Calculated properties

Q: What does r2SCAN+D3(BJ) give for TaNbO2Br4I2 in Cm (+1.6% uniaxial strain along [001])?
A: The softest optical mode frequency at q = 0 (negative if unstable) is -121.4 cm⁻¹.

Task: estimate the r2SCAN+rVV10 with HSE06 band edges result for the S_In defect in InSbS3 in Pnma.
Answer: no. of unpaired electrons for defect charge +1 0.00, no. of unpaired electrons for defect charge 0 1 and no. of unpaired electrons for defect charge -1 0.00

Q: What does r2SCAN+rVV10 give for LaPoI in Pmmn?
A: The hole mass along the a-axis is 0.48 m0, the mh* along b is 0.75 m0 and the effective hole mass along the crystallographic c axis is 4.5 m0.

Q: What does DD-RSH-CAM give for the F_O defect in cristobalite-type BPO4 in I-4?
A: The (1+/1-) charge transition level above the VBM is 7.50 eV and the (1+/1-) charge transition level below the CBM is 4.92 eV.